Calculated properties

formula & space group & system & functional & remark & result & expt. \\
\hline
Zr$_{3}$Fe & No. 12 & - & DFT-r2SCAN & - & wavenumber shift per unit pressure of the highest-lying mode 2.7 cm-1/GPa; mode gamma of the highest-energy phonon 1.30; minimum mode Grüneisen parameter for frequencies at or above 50 cm-1 -0.7; bulk modulus (K) 99 GPa & - \\
ZnAlPSe & No. 160 & point defect O$_{\mathrm{P}}$, growth conditions most conducive to defect formation & r²SCAN with HSE06 band edges & - & defect formation energy at mid-gap 2.58 eV & - \\
Pd$_{4}$Sn & No. 43 & - & DFT-r2SCAN & - & average volume per atom 16 Å³/atom & - \\
La$_{3}$Ag$_{3}$Bi$_{4}$ & No. 220 & - & r²SCAN shifted to the HSE06 gap with spin–orbit coupling & - & direct contribution to the absorption coefficient at 589 nm 57 per μm; ideal PCE at 0.5 μm absorber thickness (direct transitions only) 13.1 % & - \\
Bi2O3 & P-421c & - & DFT-r2SCAN & - & electron density-of-states effective mass 0.36 mₑ; N$_{c}$ at 300 K 5.3e+18 cm⁻³; splitting between the lowest and second-lowest conduction bands 0.45 eV; hole effective mass 4.3 mₑ; m$_{h}$* (DOS) 8.3 mₑ; effective density of states in the valence band at 300 K 5.9e+20 cm⁻³ & - \\
CmMnAsO & No. 129 & - & DFT-r2SCAN & - & maximum sphere-projected spin moment 6.35 Bohr magnetons & - \\
Ca$_{3}$Zn$_{4}$Sn$_{2}$ & No. 12 & - & DFT-r2SCAN & - & imaginary part of the dielectric constant due to interband transitions at 0.5 eV 16; imaginary part of the dielectric constant due to interband transitions at 0.75 eV 24; imaginary part of the dielectric constant due to interband transitions at 1 eV 23; imaginary part of the dielectric constant due to interband transitions at 1.25 eV 29; imaginary part of the dielectric constant due to interband transitions at 1.5 eV 27; imaginary part of the dielectric constant due to interband transitions at 2 eV 24 & - \\
Li$_{2}$SnBr$_{6}$ & No. 148 & - & r²SCAN+rVV10 & - & 5s-projected electron count per Sn site in the occupied bands 1.2; VBM-referenced center of mass of the occupied Sn 5s partial DOS -7.15 eV; 5p-projected electron count per Sn site in the occupied bands 1.9; 4p-projected electron count per Br site in the occupied bands 5.4; VBM-referenced center of mass of the occupied Br 4p partial DOS -1.32 eV & - \\
In$_{2}$GeSe & No. 122 & point defect Fe$_{\mathrm{In}}$ & r²SCAN+rVV10 with HSE06 band edges & further charges may be stable & number of unpaired electrons in the 0 charge state 5 & - \\
Rb$_{4}$CuAgP$_{2}$ & No. 38 & m/n superlattice, m = 2, n = 2 & DFT-r2SCAN & - & average volume per atom 30 Å³/atom & - \\
CsUIrO6 & Imma & - & DFT-r2SCAN & - & energy above the convex hull 18 meV per atom; atomization energy per atom 5.53 eV atom⁻¹; volumetric mass density 7.25 g/cm³; formation energy E$_{f}$ calculated with spin–orbit coupling (SOC) -2.208 eV atom⁻¹ & - \\
Cu$_{5}$Si & No. 8 & - & DFT-r2SCAN & - & free-carrier plasma frequency 6.45 eV; root-mean-square Fermi velocity 7.90 ×10⁵ m/s; ρ$_{0}$ × λ 9.94 ×10⁻¹⁶ Ω m²; lowest plasma frequency ω$_{p}$ 6.08 eV; largest principal plasma frequency 6.67 eV; ρλ along the most favorable axis 8.70 ×10⁻¹⁶ Ω m² & - \\
P2/c LuTaO4(010) on P-3m1 TiS2(0001) & - & - & r²SCAN+rVV10 with HSE06 band edges & - & VBO (LuTaO$_{4}$ relative to TiS$_{2}$) -2.77 eV; CBO (LuTaO$_{4}$ relative to TiS$_{2}$) 2.32 eV & - \\
Li$_{2}$CeYTe$_{4}$ & No. 10 & - & r²SCAN+rVV10 & - & 5p-projected electron count per Te site in the occupied bands 4.8; VBM-referenced center of mass of the occupied Te 5p partial DOS -2.42 eV & - \\
Y$_{4}$C$_{7}$ & No. 14 & 600 K & DFT-r2SCAN & - & median phonon mean free path for heat conduction 19 nm; median heat-carrier speed 3.2 km s⁻¹; median phonon lifetime (heat-carrying modes) 6.1 ps & - \\
cubic BaZrO3 & Pm-3m & (100) surface & HSE06, as a correction to r²SCAN+rVV10 & from the mean of two faces 1.6 eV apart & surface HSE06 ionization potential 5.44 eV; surface EA (HSE06) 0.73 eV & - \\
Ba3Pt2Bi3 & Cmcm & - & r²SCAN+rVV10 & - & mean atoms-in-molecules (AIM) basin volume for Ba 28.5 Å^3; mean atoms-in-molecules (AIM) basin volume for Pt 29.8 Å^3; mean atoms-in-molecules (AIM) basin volume for Bi 34.5 Å^3 & - \\
Li3Sb & Fm-3m & - & r²SCAN with spin–orbit coupling & - & r2SCAN band gap with spin-orbit coupling 0.91 eV & band gap 1.25 eV (β) \\
Sr$_{3}$Ga$_{2}$O$_{6}$ & No. 139 & - & DFT-r2SCAN & - & heat of formation -2.7 eV atom⁻¹ & - \\
Mg5Ag3 & I4/mmm & - & DFT-r2SCAN & - & free-carrier plasma frequency 7.27 eV; root-mean-square Fermi velocity 12.0 ×10⁵ m/s; ρ$_{0}$ × λ 11.6 ×10⁻¹⁶ Ω m²; lowest plasma frequency ω$_{p}$ 6.64 eV; largest principal plasma frequency 7.57 eV; ρλ along the most favorable axis 10.8 ×10⁻¹⁶ Ω m² & - \\
Sc3In3UTe8 & R-3m & - & r²SCAN+rVV10 & - & free-carrier plasma frequency 1.51 eV; root-mean-square Fermi velocity 3.19 ×10⁵ m/s; ρ$_{0}$ × λ 91.1 ×10⁻¹⁶ Ω m²; lowest plasma frequency ω$_{p}$ 1.46 eV; largest principal plasma frequency 1.61 eV; ρλ along the most favorable axis 80.4 ×10⁻¹⁶ Ω m² & - \\
Bi11MnF36 & C2 & - & r²SCAN0 & - & heat of formation -2.6 eV atom⁻¹ & - \\
PtRhO$_{2}$ & No. 166 & - & DFT-r2SCAN & - & real dielectric function ε$_{1}$(633 nm) 6.9; ε$_{2}$ at 633 nm 17 & - \\
chalcopyrite-ordered In$_{0.5}$Ga$_{0.5}$As & - & electrons as charge carriers & HSE06 with spin–orbit coupling & - & maximum S²σ/τ at 900 K for abs(S) ≥ 100 μV/K 4.3 ×10¹⁰ W/(m K² s) & - \\